Calculated properties

| compound | space group | theory | result |
|---|---|---|---|
| WZ indium monoarsenide | - | GFN1-xTB (tight binding) | unit-cell volume 112.4 Å³; number of formula units Z 2 |
| Zr2N2S | Immm, no. 71 | PBEsol | unit-cell volume 167.2 Å³; number of atoms in the cell 10 |
| V3Rh2Pt | P4/mmm | HSE06 | conventional cell volume (Z = 1) 80.39 Å³; volume per atom 13.40 Å³ |
| Sc8WN10 | C2/m | r2SCAN | cell volume 441.6 Å³; number of atoms in the cell 38 |